| compound | method | result |
|---|---|---|
| P2/c NiWO4(010) on P2/c MgWO4(010), fit 2 | r2SCAN+rVV10 | interfacial work of separation 1.83 J/m^2; shortest nearest-neighbor distance across the interface 2.08 Å; interface dipole potential 0.455 eV |
| tetragonal Cr5B3 (112) grown on NaTl-type LiGa (111) | r2SCAN+rVV10 | interfacial work of separation 2.74 J/m^2; shortest nearest-neighbor distance across the interface 2.21 Å; Φ(Cr5B3) − Φ(LiGa) 0.796 eV |